DFT results

Compound & Symmetry & Method & Magnetization M [μB/atom] \\
\hline
purple bronze TlMo$_6$O$_{17}$ & - & r²SCAN+U & 0.00 \\
orthorhombic Zr$_5$Mn$_4$Ga & No. 47 & DFT (r2SCAN) & 0.00 \\
triclinic LiPuO$_2$(PO$_4$) & No. 2 & r²SCAN+U & 0.22 \\
tetragonal U$_2$RuGa$_8$ & No. 123 & DFT (r2SCAN) & 0.00 \\